First-principles data

Boltzmann equation in r2SCAN+U run on VY₃O₆ [R-3] finished: κC/(κP + κC) at T = 300 K (r2SCAN+U phonon BTE) = 13.78 %, mean relative phonon linewidth at 300 K (BTE, r2SCAN+U) = 2.75 %